r2SCAN+U+rVV10 run on Mn3SnBr8 in R-3m finished: effective mass of holes in the a–b plane = 1.4 m₀, hole effective mass along the c axis = 7.4 m₀
r2SCAN+rVV10 run on MgCO3 (10-14)/CuBSe2 (110) finished: work of separation W_sep = 0.483 J/m², shortest interfacial contact distance = 1.44 Å, interface dipole potential step ΔV = -0.766 eV
r2SCAN+rVV10 run on Pa-3 PdAs2(110) on F-43m BAs(110) finished: shortest interfacial contact distance = 2.03 Å, interface dipole potential step ΔV = -0.41 eV
r2SCAN+rVV10 with HSE06 band edges run on InTe in R3m, #160, Sb atom occupying a Te lattice site (Sb(Te)), Wyckoff site 3a, x = 0, y = 0, z = 0.49 finished: (1-/0) charge transition level above the VBM = 0.03 eV, (1-/0) charge transition level below the CBM = 0.99 eV
rSCAN run on RbAuF6 in R-3, #148, (0001) biaxial strain, ε = +0.5% finished: calculated bandgap = 2.9 eV
SevenNet-0+D3(BJ) (machine-learned potential) run on ordered GaTe0.25S0.75 in Pm, #6, ordering with P1 symmetry, 39% of pairs unlike finished: volume per atom = 24 A^3/atom
r2SCAN+rVV10 run on Nb2B3 (010)/RuSi (110) (remark: this method failed a lab check: work of separation) finished: work of separation W_sep = 4.31 J/m²
DFT-r2SCAN run on BaGaNbO5 in C2/c, #15 finished: mean Bader atomic volume of barium = 23.4 Å^3, mean Bader atomic volume of gallium = 9.2 Å^3, mean Bader atomic volume of niobium = 8.9 Å^3, mean Bader atomic volume of oxygen = 14.9 Å^3
DFT-r2SCAN run on RbTl2F8 in C2/m, #12 finished: energy above the hull (EAH) = 6 meV/atom, E_coh = 3.13 eV atom⁻¹, crystal density = 6.69 g/cm^3, ΔEf with SOC = -2.024 eV atom⁻¹
DFT-r2SCAN run on In5N2PSbAs in Cm, #8 finished: average DOS within approximately ±0.4 eV of the Fermi level = 0.091 states/eV per atom, ΔH_mix relative to In5N2PAs2 (Cm) and In5N2PSb2 (Cm) = 0.321 meV/atom
DFT-r2SCAN run on MnAuAl in P4/mmm finished: worst-axis resistivity scaling figure of merit ρ0 × λ = 16.4 ×10⁻¹⁶ Ω m², transport spin polarization Pt = 41 %
r2SCAN+rVV10 run on Ba4N2ClF in R-3m, #166 finished: energy separation between the two highest valence bands = 0.01 eV